Computed values

trigonal Ge3TeSe2 (space group P3m1, #156) by r2SCAN+rVV10 → unit cell volume 145.4 Å³, number of formula units Z 1
CdCl2 (space group R-3m) by vdW-DF-cx → unit cell volume (hexagonal axes) 225.7 Å³, number of atoms in the cell 9
rhombohedral In3GaAl3As7 (space group R3m, #160) by DFT-r2SCAN → unit cell volume (hexagonal axes, 42 atoms) 1058 Å³
monoclinic V2O3F (space group Pc, #7) by r2SCAN+U → cell volume V (12 atoms) 123.4 Å³
Li2CdSiSe3Te (space group Cm) by PBEsol+U → unit cell volume (Z = 2) 398.2 Å³, volume per atom 24.89 Å³
zinc-blende GaAs by DFT (LDA) → volume of the conventional unit cell 178.6 Å³, number of atoms in the cell 8
tetragonal Na2CdSnTe4 (space group I-4, #82) by DFT-HSE06 → volume of the conventional unit cell 617.7 Å³, number of formula units Z 2, volume per atom 38.60 Å³
orthorhombic Hf3Ta3Si4 (space group Amm2, #38) by DFT-PBEsol → unit cell volume (20 atoms) 330.2 Å³
cubic MoCu3 (space group Pm-3n, #223) by DFT-PBEsol → unit cell volume 105.1 Å³, number of formula units Z 2, volume per atom 13.13 Å³
BiO2 (space group C2/c) by DFT (LDA) → cell volume V (24 atoms) 335.9 Å³, volume per atom 13.99 Å³
rhombohedral SrCd4S5 (space group R-3m, #166) by PET-OMAD-S (machine-learned potential) → conventional cell volume (hexagonal axes) 628.3 Å³, number of atoms in the cell 30, volume per atom 20.94 Å³
Sr3CaO12 (space group C2) by MACE-MPA-0 (machine-learned potential) → cell volume (32 atoms) 455.0 Å³